First-principles data

Within HSE06 with spin–orbit coupling, AuTeI (space group P2<sub>1</sub>/c, No. 14) is found to have an intrinsic Seebeck coefficient at 600 K of -33 uV/K and an intrinsic Seebeck coefficient at 900 K of -48 uV/K.